| crystal | symmetry | theory | result |
|---|---|---|---|
| Ni2MnGa | #225 | BEEF-vdW | volume of the unit cell (Z = 4) 200.2 Å³; volume per atom 12.51 Å³ |
| Ac2Ni2Hg | #65 | r2SCAN meta-GGA | volume of the conventional unit cell (Z = 2) 252.1 Å³ |
| SnSSe | #216 | r2SCAN meta-GGA | conventional cell volume (48 atoms) 1224 Å³ |
| NiInGe | F-43m | PET-OMat-S (machine-learned potential) | volume of the unit cell (12 atoms) 214.3 Å³ |
| alpha-cesium tin tribromide | - | r2SCAN meta-GGA | unit-cell volume 197.1 Å³; number of formula units Z 1 |
| AgAlSe2 | P3m1 | MACE-MPA-0 (machine-learned potential) | unit cell volume 88.06 Å³; number of atoms in the cell 4 |
| CrB-type yttrium monosilicide | - | DFT (PBEsol) | cell volume V (Z = 4) 168.5 Å³ |
| ordered FeCoPd2As1.5P0.5 | #42 | MACE-MPA-0 (machine-learned potential) | unit cell volume 655.3 Å³; number of atoms in the cell 48 |
| As4O2Se3S | P1 | r²SCAN+D3(BJ) | volume of the conventional unit cell (Z = 1) 217.6 Å³ |
| NaInAl2Te4 | #97 | r²SCAN+rVV10 | unit cell volume (Z = 2) 470.9 Å³ |
| CePtSi2 | Cmcm | r2SCAN meta-GGA | volume of the unit cell 304.6 Å³; number of atoms in the cell 16; volume per atom 19.04 Å³ |
| Pb4SeTe3 | #166 | GFN1-xTB (tight binding) | volume of the unit cell (hexagonal axes) 697.0 Å³; number of formula units Z 3 |
| NiTi2(PO4)3 | #167 | r²SCAN+U | volume of the conventional unit cell (hexagonal axes) 1305 Å³; number of atoms in the cell 108 |
| Tb5Ru2Te2 | #64 | r2SCAN meta-GGA | unit-cell volume 940.3 Å³; number of atoms in the cell 36 |
| YScPt2 | #31 | r2SCAN meta-GGA | volume of the conventional unit cell 162.2 Å³; number of formula units Z 2 |
| Na4AuCd | #97 | DFT (PBEsol) | cell volume (12 atoms) 321.5 Å³ |
| SrMnO2 | #14 | r²SCAN+U | unit-cell volume (Z = 4) 248.8 Å³ |
| BaNi2TiO6 | #8 | r²SCAN+U | unit cell volume 1853 Å³; number of formula units Z 16 |
| YAlSi2 | #164 | r2SCAN meta-GGA | unit cell volume 157.2 Å³; number of formula units Z 2 |
| Sr6AsP2N | #14 | r²SCAN+rVV10 | conventional cell volume (20 atoms) 589.6 Å³ |
| InGa2N2As | #8 | DFT (PBEsol) | volume of the unit cell (Z = 2) 190.4 Å³ |
| rock-salt AgBr | Fm-3m | SevenNet-l3i5 (machine-learned potential) | cell volume V 200.5 Å³; number of atoms in the cell 8 |
| InAu2AsS4 | #1 | r2SCAN meta-GGA | unit cell volume (Z = 1) 210.1 Å³ |
| BAl6P6As | R3m | revPBE0 | cell volume V (hexagonal axes, 42 atoms) 831.7 Å³ |
| Ru7Cu | #225 | r2SCAN meta-GGA | unit-cell volume 428.2 Å³; number of atoms in the cell 32 |
| Y6InSi2 | #71 | r2SCAN meta-GGA | unit cell volume (Z = 4) 959.4 Å³ |
| CaBeGe | #216 | DFT (PBEsol) | volume of the unit cell (Z = 4) 243.5 Å³ |
| RbNi2P | #59 | DFT (PBE) | unit cell volume (Z = 2) 165.6 Å³ |
| CrO | Pm-3m | r²SCAN+U | cell volume (Z = 3) 63.12 Å³ |
| Ni2In-type strontium fluoride | - | r2SCAN meta-GGA | volume of the conventional unit cell (Z = 2) 83.88 Å³ |
| Nb2Ru3SnGe | #160 | r2SCAN meta-GGA | volume of the unit cell (hexagonal axes) 350.7 Å³; number of formula units Z 3; volume per atom 16.70 Å³ |
| ThTeO4 | #29 | r²SCAN+D4 | unit-cell volume (24 atoms) 349.7 Å³ |